DFT results

r2SCAN+rVV10 with HSE06 band edges predicts that a tetragonal TbAsO$_{4}$ (110)/tetragonal SnO$_{2}$ (100) heterostructure, fit 2 (remark: 4f levels left out) has a VBO (TbAsO$_{4}$ relative to SnO$_{2}$) of -0.334 eV and a CBO (TbAsO$_{4}$ relative to SnO$_{2}$) of 2.81 eV.
r2SCAN meta-GGA gives Zr2Fe2Ga (P4/mbm) a T$_{MFA}$ of 1320 K, a paramagnetic Curie temperature θ$_{p}$ of 1320 K and a bandwidth of the spin-wave dispersion of 751 meV.
r2SCAN meta-GGA gives Tl2Pb2O3 (C2/c) a mean Bader atomic volume of thallium of 31.8 Å^3, a mean Bader atomic volume of lead of 25.7 Å^3 and a mean Bader atomic volume of oxygen of 14.5 Å^3.
GGA-PBEsol predicts that RuFeCu$_{4}$ intermetallic (Pmmm) has a density of electronic states g(E) within roughly 0.2 eV on either side of the Fermi level of 0.802 states/eV per atom, a spin polarization near E$_{F}$ of -38.32 %, a maximum atom-resolved spin moment of 2.638 μB and an orbital magnetic moment of the most magnetic element of 0.064 μB.
r2SCAN+rVV10 predicts that the barium scandium neptunium selenide Ba$_{2}$ScNpSe$_{6}$ (P2$_{1}$/c) has an avg. Bader charge (Ba) of 1.49 e, an avg. Bader charge (Sc) of 1.80 e, an avg. Bader charge (Np) of 1.87 e and an avg. Bader charge (Se) of -1.11 e.
r2SCAN meta-GGA gives Ti$_{2}$Nb$_{3}$Ru intermetallic (P6$_{3}$/mmc) a temperature coefficient of resistivity at 300 K of 0.37 % per K, a specific electrical resistance at 77 K of 6.9 μΩ-cm, a 8 nm wire resistivity at 300 K along the best of three axes of 53 μΩ-cm, a 300 K current-weighted mean free path of conduction electrons of 4.4 nm, a Drude relaxation time at 300 K of 11 fs and an electronic part of the thermal conductivity at 300 K derived from the electrical resistivity via the W–F law of 16 W/(m K).
r2SCAN+rVV10 predicts that Ca3TmSb3 (Cc) has an avg. Bader charge (Ca) of 1.38 e, an avg. Bader charge (Tm) of 1.62 e and an avg. Bader charge (Sb) of -1.92 e.
r2SCAN+rVV10 gives the monoclinic CuAl (001)/cubic ScPt$_{3}$ (100) interface a W$_{sep}$ of 5.08 J/m2, a shortest interatomic distance across the interface of 2.46 angstrom and a Φ(CuAl) − Φ(ScPt$_{3}$) of -1.30 eV.
r2SCAN meta-GGA gives TaWMo$_{2}$ intermetallic (P4/mmm) an intraband plasma frequency of 7.25 eV, a root-mean-square Fermi velocity of 8.61 ×10⁵ m/s, a product of resistivity and mean free path of 8.50 ×10⁻¹⁶ Ω m², a smallest principal plasma frequency of 7.19 eV, a largest principal plasma frequency of 7.36 eV and a ρλ product along the best axis of 8.25 ×10⁻¹⁶ Ω m².
r2SCAN with HSE06 band edges gives interstitial Ta in zinc-blende GaAs (F-43m) a ZPL position for hole capture by a center of charge +1 of 0.80 eV, a relaxation energy E$_{rel}$ (hole capture, initial charge +1) of 0.22 eV, a mean phonon energy ħω for hole capture at q = +1 of 22 meV, a lower-bound Huang-Rhys factor for capture of a hole by the defect with charge +1 of 10.3, a classical hole capture barrier from the configuration coordinate diagram (initial charge +1) of 0.37 eV and an emission peak energy for radiative hole capture in charge state +1 of 0.58 eV.
r2SCAN meta-GGA gives Hf3Ni2PtZn3 (P-62m) an electronic density of states N(E$_{F}$) with SO coupling of 0.55 per eV per atom and a binding energy per atom relative to free atoms (SOC included) of 4.65 eV per atom.
HSEsol gives WFe$_{2}$Pt intermetallic (I$\bar{4}$m2) a net magnetization of 1.0 μB per atom.